Computed values

Task: estimate the HSE06 with spin-orbit coupling where it matters, averaged at 300 K, over all directions result for diarsenic triselenide [No. 166] (carriers: holes).
Answer: ⟨mh*⟩ (HSE06) 0.36 m₀